Simulation summary

formula  space group  case  theory  remark  result  experiment
HgAg2GeS3Te  Cm, no. 8  -  r2SCAN0  -  mean atomic volume 24.9 Å³/atom  -
RhScZnO4  Imma, no. 74  -  r2SCAN  -  dE_g/dT due to thermal expansion at 300 K -0.04 meV/K; band gap shift due to zero-point lattice expansion -14 meV; band gap shift at 300 K due to zero-point and thermal lattice expansion -20 meV  -
magnesium aluminum oxide spinel  Fd-3m, no. 227  uniaxial [111] strain of +2.4%  PBEsol  -  wavenumber of the lowest-lying optical phonon at the Brillouin zone centre (negative if imaginary) 245.0 cm-1; average high-frequency dielectric constant 3.132; polarization-averaged long-wavelength refractive index 1.770; linear birefringence (e-ray index minus o-ray index) 0.015  unstrained MgAl2O4 (Fd-3m): electronic permittivity = 3 (from n squared); unstrained MgAl2O4 (spinel, Fd-3m): refractive index = 1.72 (visible light)
amorphous La0.64Hf0.3Zr0.06Ox  -  -  r2SCAN+rVV10  a learned potential made the glass  Cahill-Pohl minimum thermal conductivity at 300 K 0.76 W/m·K; high-temperature limit of the Cahill-Pohl minimum thermal conductivity 0.83 W/m·K; longitudinal sound velocity 4.55 km/s; shear-wave velocity VS 2.28 km/s  -
AuAgLaSr  Amm2, no. 38  -  r2SCAN  -  5d orbital population per Au atom (occupied states) 9.7; Au 5d-band center vs. EF (occupied states) -4.83 eV  -
BiMgSc2O6  R3  -  r2SCAN  -  average Bader volume of Bi 15.7 Å³; average Bader volume of Mg 5.0 Å³; average Bader volume of Sc 8.5 Å³; average Bader volume of O 14.2 Å³  -
LiPdCl4  P-1  -  HSE06  -  calculated bandgap 1.93 eV  -
ScYO2Te  P21/m, no. 11  p-type carriers  r2SCAN + SOC  -  Seebeck coefficient α for a doping density of 1e+18/cm³ at 300 K 504 μV/K; Seebeck coefficient α for a doping density of 1e+19/cm³ at 300 K 309 μV/K; Seebeck coefficient α for a doping density of 1e+20/cm³ at 300 K 137 μV/K; Seebeck coefficient α for a doping density of 1e+21/cm³ at 300 K 28 μV/K  -
YP7  P21/c, no. 14  -  HSE06  -  calculated direct gap Eg^dir 1.32 eV; calculated Eg (with SOC) 1.14 eV  -
Pb6S2TeSe3  Amm2, no. 38  -  r2SCAN  -  ΔEf -0.63 eV/atom  -
Pd4TiSr2Sb3  P-4m2, no. 115  -  r2SCAN  -  Ti quadrupolar coupling constant CQ (absolute value) 0.353 MHz; maximum titanium nuclear quadrupole resonance (NQR) frequency 0.076 MHz  -
alpha-zinc pyrovanadate  -  vanadium-on-Zn antisite defect  DD-RSH-CAM  -  (2+/3+) defect level above the top of the valence band 0.53 eV; (2+/3+) defect level below the bottom of the conduction band 5.28 eV; (1+/2+) defect level above the top of the valence band 2.32 eV; (1+/2+) defect level below the bottom of the conduction band 3.50 eV; (0/1+) defect level above the top of the valence band 3.33 eV; (0/1+) defect level below the bottom of the conduction band 2.48 eV  -
tetragonal YSi2(001) on top of rhombohedral BaTiO3(11-20)  -  -  r2SCAN+rVV10  this method failed a lab check: work of separation  work of separation 1.07 J/m2  -
Ga5RhSc  P4/mmm, no. 123  -  r2SCAN  -  K0 104 GPa  -
alpha-B2O3  P3121  -  r2SCAN  -  2p orbital population per B atom (occupied states) 1.1; occupied B 2p band center relative to the valence band maximum -4.69 eV; 2p orbital population per O atom (occupied states) 4.9; occupied O 2p band center relative to the valence band maximum -2.76 eV  -
TiBiSiO5  C2/c, no. 15  -  r2SCAN+U+rVV10  the magnetic order is undecided  maximum atomic magnetic moment μ_max 0.67 μB; μ0M 0.00 T; magnetic energy difference ΔE = E_other − EFM (lowest-energy other order) 0.0 meV per magnetic atom  -
Sn4Cu9La  I4/mcm, no. 140  tin-119 Mössbauer spectra  r2SCAN  -  Sn Mössbauer isomer shift with respect to CaSnO3 or SnO2 1.57 mm/s; Mössbauer quadrupole splitting of tin -0.97 mm/s; Sn-site Vzz 11.5 ×10²¹ V/m²; EFG asymmetry (Sn) 0.30  -
Ge4H6Cl10Si4  P-1, no. 2  -  HSE06+D3  -  calculated smallest direct gap 4.996 eV  -
SrS3 (strontium trisulfide)  P-421m, no. 113  -  PBEsol  -  average electron effective mass 0.53 mₑ  -
Fe4ScGe2  P42/mnm, no. 136  -  r2SCAN  -  4p orbital population per Ge atom (occupied states) 3.4; Ge 4p-band center vs. EF (occupied states) -3.65 eV  -
MnNbTi3  C2/m, no. 12  -  r2SCAN  -  free-carrier plasma frequency 1.78 eV; √⟨v_F²⟩ 1.46 ×10⁵ m/s; λ × ρ0 24.6 ×10⁻¹⁶ Ω m²; smallest principal plasma frequency 1.49 eV; ħω_p (max) 1.93 eV; product of resistivity and electron mean free path along the most favourable axis 21.8 ×10⁻¹⁶ Ω m²  -
LuSeO3F  P21/m, no. 11  interstitial H atom  HSE06  -  (0/1+) defect level above the top of the valence band 2.96 eV; (0/1+) defect level below the bottom of the conduction band 2.45 eV; (1-/0) defect level above the top of the valence band 3.24 eV; (1-/0) defect level below the bottom of the conduction band 2.18 eV  -
Zn3RuBa  Pm-3m, no. 221  -  r2SCAN  -  shear modulus 27.3 GPa; E 72.3 GPa; Poisson's ratio 0.32; mass density 6.27 g/cc; bulk modulus 68.6 GPa; universal anisotropy 4.3  -
cubic LaZn(110) on top of rhombohedral Cs2O(0001)  -  -  r2SCAN+rVV10  this method failed a lab check: work of separation  work of separation 0.318 J/m2  -